Calculated properties

WC gives Ti3Ta2Zn (Cmmm, orthorhombic) (remark: doubtful: it includes the strain energy of another functional's geometry) a heat of formation of 0.00 eV per atom.
r2SCAN+rVV10 predicts that C5H3NI2 (Fmm2, orthorhombic) has a splitting of the top two valence bands of 0.85 eV.
r2SCAN meta-GGA predicts that La2AgAu3 (Fmmm) has an atomic volume of 24.4 Å3/atom.
GGA-PBEsol gives HfZrTi2Ir2 (Imm2, orthorhombic) ((1,1) superlattice) a mean density of states in a window of roughly ±0.4 eV centred on EF of 0.771 states/eV per atom.
r2SCAN+rVV10 gives amorphous Sn56In44 oxide (remark: a learned potential made the glass; this method failed its lab check; its conductivities tend to be low) a 100 K thermal conductivity by the Allen-Feldman (AF) method of 0.432 W m⁻¹ K⁻¹, a 150 K thermal conductivity by the Allen-Feldman (AF) method of 0.575 W m⁻¹ K⁻¹, a 200 K thermal conductivity by the Allen-Feldman (AF) method of 0.676 W m⁻¹ K⁻¹, a 250 K thermal conductivity by the Allen-Feldman (AF) method of 0.746 W m⁻¹ K⁻¹, a 400 K thermal conductivity by the Allen-Feldman (AF) method of 0.856 W m⁻¹ K⁻¹ and a 500 K thermal conductivity by the Allen-Feldman (AF) method of 0.888 W m⁻¹ K⁻¹.
r2SCAN+rVV10 gives C12H28N6NiO6 (P-1, triclinic) a second-order elastic constant C45 of -0.6 GPa, a second-order elastic constant C46 of -0.1 GPa and a second-order elastic constant C56 of 0.4 GPa.
r2SCAN+U+rVV10 gives MnGe3Br8 (R-3m, rhombohedral) a total magnetic moment per atom of 0.00 μ_B/atom.
DD-RSH-CAM gives α-P4S5 a calculated minimum direct band gap of 3.867 eV.
r2SCAN meta-GGA predicts that Zn2N (R-3m, rhombohedral) has a heat of formation of 0.14 eV per atom.
HSE06 hybrid DFT gives Bi4Ir6O19 (I23, cubic) a maximum magnitude of the atomic-sphere moment μ(Ir) of 0.66 μ_B and a maximum magnitude of the atomic-sphere moment μ(O) of 0.12 μ_B.
r2SCAN+rVV10 gives SrLaGaS4 (P2_1/m, monoclinic) a heat of formation of -1.92 eV per atom.
r2SCAN shifted to the HSE06 gap predicts that Ca3La2PuN6 (C2/m, monoclinic) has a refractive index n for 589 nm light polarised almost normal to the a–b plane of 2.88, a real part of the refractive index at 589 nm with the electric field 7° off the a axis of 3.30 and a n (E ∥ b, λ = 589 nm) of 3.43.
B3LYP predicts that Pb4FeSb6S14 (P2_1/c, monoclinic) (remark: it relaxed far from the starting structure; in its own antiferromagnetic order) has a total magnetic moment per atom of 0.00 μ_B/atom.
r2SCAN+D3(BJ) gives NbPtS3Se (Pm, monoclinic) a calculated E_gap of 0.00 eV.
HSE06 hybrid DFT predicts that Ag2IrBr4F2 (C2/m) has a calculated E_gap of 0.73 eV.
WC gives a neutral Li interstitial in LiMnO4 (Cmcm, orthorhombic) (cell size N_atoms = 48) a calculated maximum gap around the Fermi energy of 1.532 eV and a calculated E_gap (HOMO-LUMO) of 0.000 eV.